Computed values

| Crystal | Symmetry | Functional | Result | observed |
|---|---|---|---|---|
| Sb6O13 | Cm, no. 8 | DFT (r2SCAN) | crystallographic density Dx 5.56 g/cm3; signed distance to the hull of all other phases (positive above) 31 meV per atom; E_coh 4.18 eV per atom | - |
| NaZnP | F-43m, no. 216 | r²SCAN+rVV10 | crystallographic density Dx 3.58 g/cm3; signed distance to the hull of all other phases (positive above) 186 meV per atom; E_coh 2.47 eV per atom | - |
| LaMnRuO6 | P312, no. 149 | DFT (r2SCAN) | crystallographic density Dx 5.63 g/cm3; E_coh 5.61 eV per atom | - |
| skutterudite BaRu4Sb12 | - | DFT (r2SCAN) | crystallographic density Dx 8.06 g/cm3; signed distance to the hull of all other phases (positive above) -25 meV per atom; E_coh 3.79 eV per atom; DOS at EF 0.38 per eV per atom | - |
| K2NaBiF6 | Fm-3m | DFT (r2SCAN) | crystallographic density Dx 4.00 g/cm3; signed distance to the hull of all other phases (positive above) 63 meV per atom; E_coh 3.83 eV per atom | - |
| CaBe2Ge2-type YIr2Si2 | - | DFT (PBE) | crystallographic density Dx 10.46 g/cm3; signed distance to the hull of all other phases (positive above) 23 meV per atom; E_coh 6.65 eV per atom; DOS at EF 0.47 per eV per atom | - |
| cubic Li3Sb | - | DFT (r2SCAN) | crystallographic density Dx 3.38 g/cm3; signed distance to the hull of all other phases (positive above) 10 meV per atom; E_coh 2.55 eV per atom | density 3.34 g/cm³ (β, BiF3 type, X-ray density) |
| Ca7ZnTi8O24 | R3, no. 146 | DFT (r2SCAN) | crystallographic density Dx 4.12 g/cm3; E_coh 6.36 eV per atom | - |